DFT results

r²SCAN+rVV10 gives Rb3Ac3PaSe8 (R-3m) a cell volume V (hexagonal axes) of 1680 Å³, a number of formula units Z of 3 and a volume per atom of 37.33 Å³.